Simulation summary

Crystal; Symmetry; System; Functional; Remark; Result
La2Si2O7 glass; -; C interstitial (C_i), mean over sites; HSE06 hybrid DFT; "this method failed its lab check; a learned potential made the glass"; "transition level above valence band (+2/-2) 3.61 eV; transition level below conduction band (+2/-2) 2.22 eV"
Sc3DyLi4Se8; R-3m, No. 166; -; r2SCAN meta-GGA; -; electron effective mass 0.67 electron masses
AmFrCl3; I4/mcm, No. 140; -; r2SCAN+rVV10; -; "effective density of valence states at 300 K 1.9e+20 per cm³; distance to the next valence band of its spin 0.00 eV"
Fe4Pt; I4/m; -; r2SCAN meta-GGA; -; "electrons per atom (filled shells, Fe 3d) 6.7; band centre from the Fermi level (filled shells, Fe 3d) -2.81 eV; electrons per atom (filled shells, Pt 5d) 9.0; band centre from the Fermi level (filled shells, Pt 5d) -4.34 eV"
amorphous La50Nb37Ta13 oxide; -; -; r2SCAN+rVV10; "a learned potential made the glass; this method failed its lab check; its conductivities tend to be low"; "Allen-Feldman thermal conductivity (100 K) 0.385 W/(m K); Allen-Feldman thermal conductivity (150 K) 0.508 W/(m K); Allen-Feldman thermal conductivity (200 K) 0.596 W/(m K); Allen-Feldman thermal conductivity (250 K) 0.658 W/(m K); Allen-Feldman thermal conductivity (400 K) 0.759 W/(m K); Allen-Feldman thermal conductivity (500 K) 0.790 W/(m K)"
Ga2Mo2C; P6_3/mmc, No. 194; Mo 3d level, reference: molybdenum, in space group 229; r2SCAN meta-GGA; -; "binding energy from the Fermi level 227.77 eV; binding energy shift -0.13 eV; initial state part of the shift 0.09 eV; screening part of the shift -0.23 eV"
PbSrCs2Cl6; Fm-3m, No. 225; -; r2SCAN+rVV10; -; "mean Bader charge (Cs) 0.90 e; mean Bader charge (Sr) 1.60 e; mean Bader charge (Pb) 1.34 e; mean Bader charge (Cl) -0.79 e"
Si0.733Ir0.267C; F-43m, No. 216; randomly mixed alloy; r2SCAN meta-GGA; -; formation energy 0.12 eV per atom
UCuBa2O6; I4/mmm, No. 139; -; r2SCAN+U; -; "field gradient Vzz (Ba) -0.173 ×10²¹ V/m²; field gradient's asymmetry (Ba) 0.00; quadrupole coupling size (Ba) 0.986 MHz; highest NQR line (Ba) 0.493 MHz; field gradient Vzz (Cu) -16.8 ×10²¹ V/m²; field gradient's asymmetry (Cu) 0.00"
LuBi2O4I; P4/mmm; holes; HSE06 + SOC; -; "Seebeck coefficient at 600 K (doping 1e+18 per cm³) 671 μV/K; Seebeck coefficient at 600 K (doping 1e+19 per cm³) 473 μV/K; Seebeck coefficient at 600 K (doping 1e+20 per cm³) 275 μV/K; Seebeck coefficient at 600 K (doping 1e+21 per cm³) 97 μV/K"
ZrAl3-type Pd3Mn; -; Cu as a dilute alloying solute; r2SCAN meta-GGA; it replaces Pd; "heat of solution at saturation 0.09 eV; change of volume -3.2 Å³ per solute atom"
BaY2Te4; Pnma; at 300 K; r2SCAN+rVV10; -; "frequency below which heat is carried in 100 nm grains (50%) 44 cm-1; frequency below which heat is carried in 100 nm grains (90%) 94 cm-1"